Computed values

| formula | symmetry | functional | remark | result |
|---|---|---|---|---|
| Ruddlesden–Popper Cs2SnI2Cl2 | I4/mmm | vdW-DF-cx | - | net magnetic moment 0.00 μB per formula unit |
| Ga3MnTi6 | P2_1/m, #11 | DFT-r2SCAN | - | net magnetic moment 0.00 μB/formula unit |
| CoMnNa2P2 | P4/nmm, #129 | DFT-r2SCAN | - | magnetic moment 0.00 μB/formula unit |
| Ce2Ni4GeSi3 | P-4m2 | DFT-r2SCAN | - | magnetic moment per formula unit 0.00 μB |
| Ce2SiGe | Pmn2_1, #31 | DFT (LDA) | another spin order may be lower | net magnetic moment 0.76 μB/formula unit |
| Zr2Gd2N3 | C2/m, #12 | DFT-r2SCAN | - | total magnetic moment 0.00 μB/formula unit |
| Na10O3Cl4 | I4/mmm | DFT-r2SCAN | - | total spin moment 0.00 μB per formula unit |
| Os3Ti2Sc | P4/mmm, #123 | DFT-PBEsol | - | magnetic moment per formula unit 0.00 μB |
| Al26ZnAs26Te | F-43m, #216 | r2SCANh | - | net magnetic moment 0.00 μB per formula unit |
| CrFe3Mg2O8 | R-3m, #166 | r2SCAN+U | - | net magnetic moment 12.00 μB/formula unit |
| Pt3Co | Pm-3m, #221 | DFT-PBEsol | - | magnetic moment 2.83 μB/formula unit |
| Pb2Mo2O(P2O7)2 | P-1 | r2SCAN+U | - | net magnetic moment 0.00 μB/formula unit |